Calculated properties

Task: estimate the r2SCAN+rVV10 result for triclinic Bi₂ZnTiO₆ [#1].
Answer: total magnetization per formula unit 0.00 Bohr magnetons

Q: What does DFT-r2SCAN give for orthorhombic ScTiVH₇ [#63]?
A: The total magnetization per formula unit is 0.00 Bohr magnetons.